First-principles data

We ran r2SCAN+rVV10 with HSE06 band edges on Fm-3m PbS(100) on P-4m2 AlInAs2(001) [zincblende (100)] and found that its valence offset (film less substrate) is 0.09 eV. We ran r2SCAN+rVV10 with HSE06 band edges on Fm-3m YN(100) on P63/mmc MoSe2(0001) and found that its valence offset (film less substrate) is 0.78 eV and its conduction offset (film less substrate) is 0.44 eV. We ran r2SCAN+rVV10 with HSE06 band edges on AlGa3N4(010) [Cm] [wurtzite (11-20)] on top of ZnS(100) [F-43m] and found that its valence offset (film less substrate) is 0.132 eV and its conduction offset (film less substrate) is 0.461 eV. We ran r2SCAN+rVV10 with HSE06 band edges on I-4 ZnGa2S4(100) on Pbca HfO2(010) and found that its valence offset (film less substrate) is 2.67 eV and its conduction offset (film less substrate) is 0.23 eV. We ran r2SCAN+rVV10 with HSE06 band edges on Sb2TeSe2(0001) [R3m] on top of HfZrO4(001) [P21] [ferroelectric hafnia (100)] and found that its valence offset (film less substrate) is 3.13 eV and its conduction offset (film less substrate) is -2.09 eV. We ran r2SCAN+rVV10 with HSE06 band edges on Fm-3m SrS(100) on F-43m CdS(110) and found that its valence offset (film less substrate) is 0.318 eV and its conduction offset (film less substrate) is 1.62 eV. When ZnSnP2(100) [I-42d] on top of ZnGeAs2(100) [I-42d], lattice match 2 is calculated with r2SCAN+rVV10 with HSE06 band edges (remark: not checked against measurements), the valence offset (film less substrate) is -0.49 eV and the conduction offset (film less substrate) is 0.21 eV. We ran r2SCAN+rVV10 with HSE06 band edges on SrGd2O4(001) [Pnma] on top of InP(110) [F-43m] (remark: 4f levels left out) and found that its valence offset (film less substrate) is -1.36 eV and its conduction offset (film less substrate) is 2.34 eV.